Simulation summary

## δ′-NbN
PET-MAD-S 1.6 (machine-learned potential) results
cell volume V (4 atoms): 42.88 Å³

## ScB7N8 (space group Imm2)
PBE+D3(BJ) results
unit cell volume: 308.5 Å³
number of atoms in the cell: 32

## C3H6N10O3 (space group P1)
HSE06+D3(BJ) results
volume of the conventional unit cell (22 atoms): 208.8 Å³

## ScZn2LiSe4 (space group I-42m)
PET-OMat-S (machine-learned potential) results
unit cell volume (Z = 2): 400.6 Å³

## PtRuSc2 (space group P4/mmm)
SOGGA results
cell volume V (4 atoms): 65.50 Å³
volume per atom: 16.38 Å³

## RbGeH3 (space group R3m)
LDA results
unit cell volume (hexagonal axes): 233.4 Å³
number of atoms in the cell: 15
volume per atom: 15.56 Å³

## Zn2KRbSb2 (space group P-3m1)
r2SCAN results
unit cell volume: 194.6 Å³
number of formula units Z: 1

## BeAs2O6 (space group C2/c)
r2SCAN+rVV10 results
volume of the unit cell: 463.3 Å³
number of formula units Z: 4

## MnH6S4O16 (space group P21/c)
r2SCAN+U+rVV10 results
cell volume: 583.7 Å³
number of formula units Z: 2

## PbSnSr2Si (space group Pm)
HSE06 results
unit cell volume (5 atoms): 157.0 Å³
volume per atom: 31.41 Å³

## Ca2MnPt2 (space group Immm)
r2SCAN results
unit-cell volume (Z = 2): 214.7 Å³

## Ta2MoGe2Si4 (space group C2)
r2SCAN results
unit cell volume (Z = 2): 262.8 Å³
volume per atom: 14.60 Å³

## ZnCd4Te5 (space group I-4)
r2SCAN results
volume of the conventional unit cell: 675.7 Å³
number of formula units Z: 2

## AcLaCs2O4 (space group P2/m)
r2SCAN results
unit cell volume: 176.5 Å³
number of formula units Z: 1

## SnIrSe4 (space group P2/m)
HSE06+D3(BJ) results
unit cell volume (Z = 1): 124.2 Å³

## RuNiY2 (space group Fm-3m)
r2SCAN results
volume of the unit cell: 311.4 Å³
number of formula units Z: 4

## NiMnO3 (space group Im-3)
r2SCAN results
cell volume (Z = 8): 369.6 Å³

## Cs2SrSn2Se4 (space group C2/m)
HSE06 results
cell volume (Z = 2): 645.8 Å³

## IrNiGe2 (space group P21/m)
r2SCAN results
volume of the conventional unit cell (Z = 2): 113.4 Å³

## Ir2Na4K2O7 (space group C2/m)
r2SCAN results
cell volume V: 486.3 Å³
number of atoms in the cell: 30

## LuRb3F6 (space group C2/c)
r2SCAN results
volume of the conventional unit cell (Z = 12): 2454 Å³

## ZnBaNa2 (space group P4mm)
r2SCAN results
volume of the conventional unit cell: 142.6 Å³
number of atoms in the cell: 4

## WTa (space group Cmm2)
MACE-MPA-0 (machine-learned potential) results
cell volume: 205.0 Å³
number of formula units Z: 6

## Co3Mo (space group R-3m)
r2SCAN results
conventional cell volume (hexagonal axes, 36 atoms): 407.9 Å³